{"compound": "SrSn₂As₂", "space_group": "R3̄m, #166", "system": "wavelength: 633, thickness: 10", "method": "DFT-PBE", "reflectance R at λ = 633 nm [%]": 48, "localised surface plasmon Q factor (−ε_1/ε_2) for 633 nm light": 0.00, "color coordinate L*": 77, "a*": -2, "CIE 1976 colour parameter b*": -7, "C* value in CIELAB colour space": 7}